Calculated properties

Ca2In3Ga (P3m1) by r²SCAN → colour CIELAB (L*) 86, colour CIELAB (a*) 0.00, colour CIELAB (b*) 3, colour CIELAB (C*) 3
Au1 Ba4 S3 (Pmmm) by r2SCAN+rVV10 → states at Fermi level with spin-orbit coupling 0.37 per eV per atom
Ga1 Mn4 Zn5 (P4/m) by r²SCAN → volume 14.2 Å³/atom
Cu2 Sc1 Zn10 (Fmmm) by r²SCAN → interband ε2 (0.5 eV) 103, interband ε2 (0.75 eV) 62, interband ε2 (1 eV) 43, interband ε2 (1.25 eV) 29, interband ε2 (1.5 eV) 24, interband ε2 (2 eV) 18
Mg7Ga4 (P-6m2) by r²SCAN (remark: metallic, and in good metals electrons carry most of the heat) → bulk over shear modulus 1.63, longitudinal sound speed 5.26 km/s, transverse sound speed 3.06 km/s, mean sound speed 3.39 km/s, Debye temperature 372 K, minimum lattice thermal conductivity 0.86 W/(m K)
CaAu3Ga2 (Cmmm) by PBEsol → calculated band gap 0.00 eV
Mo1 O10 V2 W1 (P-4) by r2SCAN+D3(BJ) (remark: not the ground state) → net magnetic moment 0.14 μB/atom
Ge2 Mo1 Ti2 (P4/mbm) by r²SCAN → colour CIELAB (L*) 76, colour CIELAB (a*) 0.00, colour CIELAB (b*) -2, colour CIELAB (C*) 2
Ga3 In1 Se4 (P6_3mc), at 300 K by r2SCAN+rVV10 → median speed (heat carriers along the best direction) 1.5 km/s, median lifetime (heat carriers along the best direction) 36 ps
Cu4 La3 Lu1 O4 (I4mm) by r²SCAN → lowest optical phonon at the zone centre (negative if imaginary) -57.30 cm⁻¹
YPdGa (Pnma) by r²SCAN → electrons per atom (filled shells, Y 4d) 2.0, band centre from the Fermi level (filled shells, Y 4d) -2.41 eV, electrons per atom (filled shells, Pd 4d) 9.2, band centre from the Fermi level (filled shells, Pd 4d) -3.51 eV, electrons per atom (filled shells, Ga 4s) 1.2, band centre from the Fermi level (filled shells, Ga 4s) -6.60 eV
La1 Na1 Pb4 Se6 (I4_1/amd), temperature: 300 by Boltzmann equation in r2SCAN → mean lattice thermal conductivity at 300 K by the Boltzmann equation in r2SCAN 1.16 W/(m K), lattice thermal conductivity in its worst direction at 300 K by the Boltzmann equation in r2SCAN 0.89 W/(m K), ratio of the best direction's lattice thermal conductivity to the worst's at 300 K by the Boltzmann equation in r2SCAN 1.46, mean width of the phonons, as a share of their frequency, at 300 K by the Boltzmann equation in r2SCAN 7.54 %
K3 O8 V2 Y1 (P-3m1) by r²SCAN → density 3.17 g/cm³
B6 Ru1 Tb2 (Pbam), (041)-oriented surface, terminated by B over 2 B by r²SCAN → work function 3.72 eV
BaSiO3 (barium metasilicate) (C2/c), at 600 K by r²SCAN → frequency below which heat is carried in 100 nm grains (50%) 49 cm-1, frequency below which heat is carried in 100 nm grains (90%) 220 cm-1
C1 Co2 Hf1 Si1 (Cmcm) by r²SCAN → nearest neighbours (Co–C) 1.78 Å, nearest neighbours (Co–Si) 2.26 Å, nearest neighbours (Hf–C) 2.41 Å
Hf1 O8 Zr3 (P-1), (10-2)-oriented surface, terminated by 4 O over 2 O by r²SCAN → surface energy 1.52 J/m2
Ag3 Ba1 In1, (100) surface slab, about 8 Å thick, with Au for the outermost Ag by r²SCAN → work function 3.57 eV
Ag1 Sc4 (C2/m) by r²SCAN → net magnetic moment 0.08 μB/atom
Cs2 H12 N6 Sn1 (P-3), N vacancy (VN) by DD-RSH-CAM → transition level above valence band (+1/0) 4.52 eV, transition level below conduction band (+1/0) 1.45 eV, transition level above valence band (0/-1) 4.69 eV, transition level below conduction band (0/-1) 1.28 eV
Rb3CaMg2Br9 (P-3m1) by r2SCAN+rVV10 → energy above hull 26 meV/atom, cohesive energy 3.39 eV/atom, density 3.74 g/cm³
Na4SnTe4 (P212121) by r2SCAN+rVV10 → mean Bader basin volume (Na) 10.8 Å³, mean Bader basin volume (Sn) 24.5 Å³, mean Bader basin volume (Te) 54.1 Å³
B3 Ru4 (P6_3mc) by r²SCAN → formation energy -0.27 eV/atom
Co9Ge4B2 (I-42m) by r²SCAN → net magnetic moment 0.46 μB/atom